Calculated properties

HISS predicts that Mg₅CaGe₂O₂ in Imm2, No. 44 has a cell volume (20 atoms) of 315.4 Å³.